DFT results

Compound  Space group  Theory  Average high-frequency dielectric constant  Mean long-wavelength refractive index
In₅O₉Y  Cm, no. 8  r2SCAN+D3(BJ)-ATM  4.613  2.148